GAM gives WRh3 (Pm-3m) a volume of the unit cell (4 atoms) of 57.55 Å³.
PBEsol gives KCuHfS3 (Cmcm) a volume of the unit cell of 497.0 Å³ and a number of atoms in the cell of 24.
PBEsol gives Sn2Te2SeS (Pm) a volume of the unit cell of 164.7 Å³ and a number of atoms in the cell of 6.
r²SCAN predicts that Na2CdSiSe4 (I-42m) has a volume of the unit cell of 383.7 Å³ and a number of formula units Z of 2.